Calculated properties

formula & space group & case & method & remark & result \\
\hline
Sr$_{2}$Ag$_{2}$ZrS$_{5}$ (strontium silver zirconium sulfide) & C2/m & holes & r²SCAN + spin-orbit coupling & The undoped crystal's own electrons and holes change the coefficient by 10 μV/K or more up to 10¹⁸ per cm³ at 600 K and up to 10¹⁹ at 900 K, and the second set's often at heavier doping and lower temperature too. Those values, of which some even have their sign reversed, hang on the gap, and on giving electrons and holes the same relaxation time. r2SCAN usually makes a gap too narrow. HSE06 gives these bands a gap of 1.16 eV & Seebeck coefficient at 300 K (doping 1e+18 per cm³) 455 μV/K; Seebeck coefficient at 300 K (doping 1e+19 per cm³) 262 μV/K; Seebeck coefficient at 300 K (doping 1e+20 per cm³) 100 μV/K; Seebeck coefficient at 300 K (doping 1e+21 per cm³) 28 μV/K \\
AgCuS & Cmcm & electrons & r²SCAN + spin-orbit coupling & The undoped crystal's own electrons and holes change the coefficient by 10 μV/K or more up to 10¹⁹ per cm³ at 600 K and up to 10¹⁹ at 900 K, and the second set's often at heavier doping and lower temperature too. Those values hang on the gap, and on giving electrons and holes the same relaxation time. r2SCAN usually makes a gap too narrow. HSE06 gives these bands a gap of 1.04 eV & Seebeck coefficient at 300 K (doping 1e+18 per cm³) -526 μV/K; Seebeck coefficient at 300 K (doping 1e+19 per cm³) -334 μV/K; Seebeck coefficient at 300 K (doping 1e+20 per cm³) -175 μV/K; Seebeck coefficient at 300 K (doping 1e+21 per cm³) -59 μV/K \\
LiBa2B5O10 & P21/m & holes & HSE06 + spin-orbit coupling & - & Seebeck coefficient at 300 K (doping 1e+18 per cm³) 696 μV/K; Seebeck coefficient at 300 K (doping 1e+19 per cm³) 498 μV/K; Seebeck coefficient at 300 K (doping 1e+20 per cm³) 301 μV/K; Seebeck coefficient at 300 K (doping 1e+21 per cm³) 115 μV/K \\
Cd$_{4}$BeS$_{5}$ (cadmium beryllium sulfide) & I-4 & electrons & HSE06 + spin-orbit coupling & - & Seebeck coefficient at 300 K (doping 1e+18 per cm³) -290 μV/K; Seebeck coefficient at 300 K (doping 1e+19 per cm³) -118 μV/K; Seebeck coefficient at 300 K (doping 1e+20 per cm³) -31 μV/K \\
Ba$_{2}$Zn$_{3}$As$_{2}$O$_{2}$ & I4/mmm & electrons & HSE06 + spin-orbit coupling & - & Seebeck coefficient at 300 K (doping 1e+18 per cm³) -356 μV/K; Seebeck coefficient at 300 K (doping 1e+19 per cm³) -176 μV/K; Seebeck coefficient at 300 K (doping 1e+20 per cm³) -60 μV/K \\
Ag$_{2}$CuAsS$_{4}$ & I-4 & holes & r²SCAN + spin-orbit coupling & The undoped crystal's own electrons and holes change the coefficient by 10 μV/K or more up to 10¹⁸ per cm³ at 600 K and up to 10¹⁹ at 900 K, and the second set's often at heavier doping and lower temperature too. Those values, of which some even have their sign reversed, hang on the gap, and on giving electrons and holes the same relaxation time. r2SCAN usually makes a gap too narrow. HSE06 gives these bands a gap of 1.34 eV & Seebeck coefficient at 300 K (doping 1e+18 per cm³) 636 μV/K; Seebeck coefficient at 300 K (doping 1e+19 per cm³) 439 μV/K; Seebeck coefficient at 300 K (doping 1e+20 per cm³) 250 μV/K; Seebeck coefficient at 300 K (doping 1e+21 per cm³) 98 μV/K \\
AgGeF$_{5}$ & C2/c & holes & HSE06 + spin-orbit coupling & The holes are so heavy that they may hop rather than move in bands, which the calculation assumes & Seebeck coefficient at 300 K (doping 1e+18 per cm³) 861 μV/K; Seebeck coefficient at 300 K (doping 1e+19 per cm³) 663 μV/K; Seebeck coefficient at 300 K (doping 1e+20 per cm³) 464 μV/K; Seebeck coefficient at 300 K (doping 1e+21 per cm³) 264 μV/K \\
ThGeTe & I4/mmm & electrons & r²SCAN + spin-orbit coupling & The undoped crystal's own electrons and holes change the coefficient by 10 μV/K or more up to 10²¹ per cm³ at 300 K, up to 10²¹ at 600 K and up to 10²¹ at 900 K, and the second set's often at heavier doping and lower temperature too. Those values hang on the overlap, and on giving electrons and holes the same relaxation time. r2SCAN can close a real gap. HSE06 gives these bands no gap & Seebeck coefficient at 300 K (doping 1e+21 per cm³) -36 μV/K \\
Ca(N3)2 & Fddd & electrons & HSE06 + spin-orbit coupling & - & Seebeck coefficient at 300 K (doping 1e+18 per cm³) -482 μV/K; Seebeck coefficient at 300 K (doping 1e+19 per cm³) -287 μV/K; Seebeck coefficient at 300 K (doping 1e+20 per cm³) -117 μV/K; Seebeck coefficient at 300 K (doping 1e+21 per cm³) -51 μV/K \\
ordered In$_{0.5}$Ga$_{0.5}$As & I-42d & electrons & r²SCAN + spin-orbit coupling & The undoped crystal's own electrons and holes change the coefficient by 10 μV/K or more up to 10¹⁸ per cm³ at 900 K, and the second set's often at heavier doping and lower temperature too. Those values hang on the gap, and on giving electrons and holes the same relaxation time. r2SCAN usually makes a gap too narrow. HSE06 gives these bands a gap of 0.80 eV & Seebeck coefficient at 300 K (doping 1e+18 per cm³) -103 μV/K; Seebeck coefficient at 300 K (doping 1e+19 per cm³) -35 μV/K \\
thallium tetrafluoroberyllate & Pnma & electrons & HSE06 + spin-orbit coupling & - & Seebeck coefficient at 300 K (doping 1e+18 per cm³) -518 μV/K; Seebeck coefficient at 300 K (doping 1e+19 per cm³) -322 μV/K; Seebeck coefficient at 300 K (doping 1e+20 per cm³) -149 μV/K; Seebeck coefficient at 300 K (doping 1e+21 per cm³) -54 μV/K \\
BaAlGeF & P4/nmm & holes & HSE06 + spin-orbit coupling & - & Seebeck coefficient at 300 K (doping 1e+18 per cm³) 16 μV/K; Seebeck coefficient at 300 K (doping 1e+19 per cm³) 17 μV/K; Seebeck coefficient at 300 K (doping 1e+20 per cm³) 29 μV/K \\
Zn2GaPN4 & I-4 & holes & HSE06 + spin-orbit coupling & - & Seebeck coefficient at 300 K (doping 1e+18 per cm³) 623 μV/K; Seebeck coefficient at 300 K (doping 1e+19 per cm³) 426 μV/K; Seebeck coefficient at 300 K (doping 1e+20 per cm³) 235 μV/K; Seebeck coefficient at 300 K (doping 1e+21 per cm³) 92 μV/K \\
intermetallic Li$_{2}$ZnSn & Fm-3m & holes & r²SCAN + spin-orbit coupling & The undoped crystal's own electrons and holes change the coefficient by 10 μV/K or more up to 10²¹ per cm³ at 300 K, up to 10²¹ at 600 K and up to 10²¹ at 900 K, and the second set's often at heavier doping and lower temperature too. Those values hang on the overlap, and on giving electrons and holes the same relaxation time. r2SCAN can close a real gap. HSE06 gives these bands no gap & Seebeck coefficient at 300 K (doping 1e+18 per cm³) 2 μV/K; Seebeck coefficient at 300 K (doping 1e+19 per cm³) 2 μV/K; Seebeck coefficient at 300 K (doping 1e+20 per cm³) 3 μV/K; Seebeck coefficient at 300 K (doping 1e+21 per cm³) 3 μV/K \\
Ba$_{3}$Ga$_{2}$Sb$_{4}$ (barium gallium antimonide) & C2/m & holes & HSE06 + spin-orbit coupling & - & Seebeck coefficient at 300 K (doping 1e+21 per cm³) 31 μV/K \\
Ba$_{2}$Te$_{3}$ (barium telluride) & P-1 & holes & HSE06 + spin-orbit coupling & - & Seebeck coefficient at 300 K (doping 1e+18 per cm³) 575 μV/K; Seebeck coefficient at 300 K (doping 1e+19 per cm³) 378 μV/K; Seebeck coefficient at 300 K (doping 1e+20 per cm³) 197 μV/K; Seebeck coefficient at 300 K (doping 1e+21 per cm³) 72 μV/K \\
ordered Ba$_{0.25}$Sr$_{0.75}$O & Cmmm & electrons & r²SCAN + spin-orbit coupling & - & Seebeck coefficient at 300 K (doping 1e+18 per cm³) -476 μV/K; Seebeck coefficient at 300 K (doping 1e+19 per cm³) -285 μV/K; Seebeck coefficient at 300 K (doping 1e+20 per cm³) -131 μV/K; Seebeck coefficient at 300 K (doping 1e+21 per cm³) -37 μV/K \\
β-LiAg & Pm-3m & holes & HSE06 + spin-orbit coupling & - & Seebeck coefficient at 300 K (doping 1e+18 per cm³) -2 μV/K; Seebeck coefficient at 300 K (doping 1e+19 per cm³) -2 μV/K; Seebeck coefficient at 300 K (doping 1e+20 per cm³) -2 μV/K; Seebeck coefficient at 300 K (doping 1e+21 per cm³) -3 μV/K \\
thortveitite-type YPS & - & holes & HSE06 + spin-orbit coupling & - & Seebeck coefficient at 300 K (doping 1e+18 per cm³) 687 μV/K; Seebeck coefficient at 300 K (doping 1e+19 per cm³) 489 μV/K; Seebeck coefficient at 300 K (doping 1e+20 per cm³) 294 μV/K; Seebeck coefficient at 300 K (doping 1e+21 per cm³) 123 μV/K \\
CuPt-ordered InAs$_{0.5}$P$_{0.5}$ & - & holes & r²SCAN + spin-orbit coupling & The undoped crystal's own electrons and holes change the coefficient by 10 μV/K or more up to 10¹⁸ per cm³ at 600 K and up to 10¹⁹ at 900 K, and the second set's often at heavier doping and lower temperature too. Those values, of which some even have their sign reversed, hang on the gap, and on giving electrons and holes the same relaxation time. r2SCAN usually makes a gap too narrow. HSE06 gives these bands a gap of 0.74 eV & Seebeck coefficient at 300 K (doping 1e+18 per cm³) 405 μV/K; Seebeck coefficient at 300 K (doping 1e+19 per cm³) 231 μV/K; Seebeck coefficient at 300 K (doping 1e+20 per cm³) 109 μV/K; Seebeck coefficient at 300 K (doping 1e+21 per cm³) 43 μV/K \\
tellurium disulfide & C2 & electrons & r²SCAN + spin-orbit coupling & The undoped crystal's own electrons and holes change the coefficient by 10 μV/K or more up to 10¹⁸ per cm³ at 900 K, and the second set's often at heavier doping and lower temperature too. Those values hang on the gap, and on giving electrons and holes the same relaxation time. r2SCAN usually makes a gap too narrow. HSE06 gives these bands a gap of 1.77 eV & Seebeck coefficient at 300 K (doping 1e+18 per cm³) -494 μV/K; Seebeck coefficient at 300 K (doping 1e+19 per cm³) -301 μV/K; Seebeck coefficient at 300 K (doping 1e+20 per cm³) -143 μV/K; Seebeck coefficient at 300 K (doping 1e+21 per cm³) -58 μV/K \\
La2MoO6 & I41/acd & electrons & HSE06 + spin-orbit coupling & - & Seebeck coefficient at 300 K (doping 1e+18 per cm³) -658 μV/K; Seebeck coefficient at 300 K (doping 1e+19 per cm³) -460 μV/K; Seebeck coefficient at 300 K (doping 1e+20 per cm³) -263 μV/K; Seebeck coefficient at 300 K (doping 1e+21 per cm³) -75 μV/K \\
GeSbTe$_{3}$ & R-3 & holes & HSE06 + spin-orbit coupling & - & Seebeck coefficient at 300 K (doping 1e+18 per cm³) 462 μV/K; Seebeck coefficient at 300 K (doping 1e+19 per cm³) 280 μV/K; Seebeck coefficient at 300 K (doping 1e+20 per cm³) 125 μV/K; Seebeck coefficient at 300 K (doping 1e+21 per cm³) 26 μV/K \\
cuprous phosphate & I-42m & electrons & r²SCAN + spin-orbit coupling & The undoped crystal's own electrons and holes change the coefficient by 10 μV/K or more up to 10²⁰ per cm³ at 300 K, up to 10²⁰ at 600 K and up to 10²⁰ at 900 K, and the second set's often at heavier doping and lower temperature too. Those values hang on the overlap, and on giving electrons and holes the same relaxation time. r2SCAN can close a real gap. HSE06 gives these bands a gap of 1.26 eV & Seebeck coefficient at 300 K (doping 1e+18 per cm³) 0 μV/K; Seebeck coefficient at 300 K (doping 1e+19 per cm³) -1 μV/K; Seebeck coefficient at 300 K (doping 1e+20 per cm³) -10 μV/K; Seebeck coefficient at 300 K (doping 1e+21 per cm³) -16 μV/K \\
ordered In$_{0.25}$Al$_{0.75}$As & P-43m & holes & r²SCAN + spin-orbit coupling & - & Seebeck coefficient at 300 K (doping 1e+18 per cm³) 512 μV/K; Seebeck coefficient at 300 K (doping 1e+19 per cm³) 317 μV/K; Seebeck coefficient at 300 K (doping 1e+20 per cm³) 146 μV/K; Seebeck coefficient at 300 K (doping 1e+21 per cm³) 51 μV/K \\
Ti$_{3}$GaC$_{2}$ MAX phase & - & holes & HSE06 + spin-orbit coupling & - & Seebeck coefficient at 300 K (doping 1e+18 per cm³) 8 μV/K; Seebeck coefficient at 300 K (doping 1e+19 per cm³) 8 μV/K; Seebeck coefficient at 300 K (doping 1e+20 per cm³) 8 μV/K; Seebeck coefficient at 300 K (doping 1e+21 per cm³) 8 μV/K \\
ZnBe$_{3}$Te$_{4}$ (zinc beryllium telluride) & P-43m & electrons & HSE06 + spin-orbit coupling & - & Seebeck coefficient at 300 K (doping 1e+18 per cm³) -501 μV/K; Seebeck coefficient at 300 K (doping 1e+19 per cm³) -316 μV/K; Seebeck coefficient at 300 K (doping 1e+20 per cm³) -158 μV/K; Seebeck coefficient at 300 K (doping 1e+21 per cm³) -42 μV/K \\
SrC2O4·H2O & P-1 & holes & r²SCAN + spin-orbit coupling & The holes are so heavy that they may hop rather than move in bands, which the calculation assumes & Seebeck coefficient at 300 K (doping 1e+18 per cm³) 764 μV/K; Seebeck coefficient at 300 K (doping 1e+19 per cm³) 566 μV/K; Seebeck coefficient at 300 K (doping 1e+20 per cm³) 368 μV/K; Seebeck coefficient at 300 K (doping 1e+21 per cm³) 174 μV/K \\
SnGe$_{2}$O$_{6}$ & C2/c & electrons & HSE06 + spin-orbit coupling & - & Seebeck coefficient at 300 K (doping 1e+18 per cm³) -359 μV/K; Seebeck coefficient at 300 K (doping 1e+19 per cm³) -173 μV/K; Seebeck coefficient at 300 K (doping 1e+20 per cm³) -49 μV/K \\
LaY2ScSe6 & R3 & holes & HSE06 + spin-orbit coupling & - & Seebeck coefficient at 300 K (doping 1e+18 per cm³) 446 μV/K; Seebeck coefficient at 300 K (doping 1e+19 per cm³) 258 μV/K; Seebeck coefficient at 300 K (doping 1e+20 per cm³) 128 μV/K; Seebeck coefficient at 300 K (doping 1e+21 per cm³) 54 μV/K \\
Sr$_{2}$MgP$_{2}$ (strontium magnesium phosphide) & Cmc2$_{1}$ & holes & r²SCAN + spin-orbit coupling & - & Seebeck coefficient at 300 K (doping 1e+18 per cm³) 491 μV/K; Seebeck coefficient at 300 K (doping 1e+19 per cm³) 297 μV/K; Seebeck coefficient at 300 K (doping 1e+20 per cm³) 137 μV/K; Seebeck coefficient at 300 K (doping 1e+21 per cm³) 64 μV/K \\
YCuMgSe$_{3}$ (yttrium copper magnesium selenide) & P2$_{1}$/m & electrons & HSE06 + spin-orbit coupling & - & Seebeck coefficient at 300 K (doping 1e+18 per cm³) -404 μV/K; Seebeck coefficient at 300 K (doping 1e+19 per cm³) -213 μV/K; Seebeck coefficient at 300 K (doping 1e+20 per cm³) -68 μV/K \\